We ran DFT (r2SCAN) on Nb₃SiN (Cmcm) and found that its cell volume is 281.9 Å³ and its number of atoms in the cell is 20.

When demicheleite-(Cl) (BiSCl) (Pnma) is calculated with optB88-vdW, the unit cell volume is 321.9 Å³ and the number of atoms in the cell is 12.

We ran r2SCAN+D3(BJ) on chalcopyrite AgGaSe₂ and found that its unit-cell volume (16 atoms) is 391.1 Å³.

When SC16 AlAs is calculated with GFN1-xTB (tight binding), the unit cell volume (Z = 8) is 310.2 Å³.

We ran DFT (r2SCAN) on ZrNbO₄ (P4̄2₁m) and found that its unit cell volume is 295.4 Å³ and its number of formula units Z is 4.

When AcInTeSe (I4̄m2) is calculated with optB86b-vdW, the cell volume is 565.8 Å³ and the number of atoms in the cell is 16.

We ran DFT (r2SCAN) on Ho₅Th₃S₆ (R3̄m) and found that its unit-cell volume (hexagonal axes, Z = 3) is 1008 Å³.

We ran BEEF-vdW on Mg₃Ir₂Ag (P4/mmm) and found that its cell volume (Z = 1) is 98.60 Å³.

We ran DFT (PBEsol) on InB4Sb5 (Imm2) and found that its unit cell volume is 407.5 Å³, its number of formula units Z is 2 and its volume per atom is 20.37 Å³.

When Mg₂OF₂ (R3̄m) is calculated with r2SCAN+rVV10, the volume of the conventional unit cell (hexagonal axes) is 158.8 Å³ and the number of formula units Z is 3.

We ran DFT (r2SCAN) on Ca₂Ni₃Au (R3̄m) and found that its unit cell volume (hexagonal axes) is 296.6 Å³ and its number of formula units Z is 3.

We ran rigid-ion Morse (force field) on LiNbO3-type MgTiO3 (R3c) and found that its unit cell volume (hexagonal axes) is 308.6 Å³ and its number of atoms in the cell is 30.

We ran DFT (r2SCAN) on Y₂NiAu₃ (Pmm2) and found that its volume of the unit cell is 125.0 Å³ and its number of formula units Z is 1.

When Zn4Ni5Te3O18 (C2/c) is calculated with r2SCAN+U, the unit cell volume (Z = 4) is 1314 Å³.

When LaSmYMgO5Cl (P21/c) is calculated with DFT (r2SCAN), the volume of the conventional unit cell (Z = 4) is 602.8 Å³ and the volume per atom is 15.07 Å³.

When rock-salt HfN is calculated with SCAN, the cell volume V is 90.78 Å³ and the number of atoms in the cell is 8.

We ran r2SCAN+rVV10 on SiSe₂ (P2₁/c) and found that its conventional cell volume (Z = 16) is 1356 Å³ and its volume per atom is 28.24 Å³.

When BaRh₂P₂ (I4/mmm) is calculated with vdW-DF-cx, the unit cell volume (Z = 2) is 194.9 Å³.

When MgCd₂Sn₂Se₅ (R3m) is calculated with HISS, the cell volume V (hexagonal axes, 30 atoms) is 721.6 Å³.

We ran rev-vdW-DF2 on MoO₃ (Cmcm) and found that its cell volume is 203.6 Å³ and its number of formula units Z is 4.

When LaPtBe (I4₁md) is calculated with DFT (r2SCAN), the unit-cell volume is 245.8 Å³ and the number of atoms in the cell is 12.

When B20 RuGe is calculated with TM, the volume of the conventional unit cell (Z = 4) is 112.6 Å³.

When Sr4In3Al (Pmm2) is calculated with DFT (r2SCAN), the unit cell volume is 278.7 Å³ and the number of formula units Z is 1.

We ran PET-MAD-S 1.6 (machine-learned potential) on Cs₂MgPbP₂ (P4̄m2) and found that its unit-cell volume (Z = 1) is 194.5 Å³.